DFT results

AgInCl3Br in P1 by HSE06 → calculated smallest valence-to-conduction band gap at the same k-point 3.823 eV